Calculated properties

Formula  Symmetry  Case  measured  Theory  Result
Fm-3m Mg2Sn(110) on Fm-3m RbBr(110)  -  -  -  r²SCAN+rVV10  work of separation 0.503 J/m²; shortest distance across 2.94 Å; interface dipole 2.05 eV
BaSn0.2Zr0.8(PO4)2  C2/m  configurationally random alloy  -  r2SCAN meta-GGA  volume 14.9 Å³/atom
VP2O6  C2/c  -  -  HSE06 hybrid DFT  electronic permittivity 2.78; refractive index 1.67; birefringence 0.024; reflectance below the gap 0.063; electronic polarisability 9.35 Å³ per formula unit
Be(BH4)2  C2/c  -  Be(BH4)2 (tetragonal, I41cd): density 0.604 g/cm³ (298 K)  r²SCAN+rVV10  energy above hull 21 meV/atom; cohesive energy 3.31 eV/atom; density 0.74 g/cm³